Calculated properties

When Ni$_{5}$Pd$_{3}$Ag$_{2}$ [C2, No. 5] is calculated with EAM (force field), the transverse speed of sound in a polycrystal is 1.961 km/s and the elastic Debye temperature is 275.1 K.

When AcAg$_{2}$BSeS$_{3}$ [P1, No. 1] is calculated with SevenNet-0 (machine-learned potential), the transverse speed of sound in a polycrystal is 1.740 km/s and the elastic Debye temperature is 211.0 K.